| formula | symmetry | case | theory | κL along the c axis at 300 K from the phonon BTE with PBEsol [W m-1 K-1] |
|---|---|---|---|---|
| HgCd4Te5 | R3m | temperature: 300 | GGA-PBEsol | 1.94 |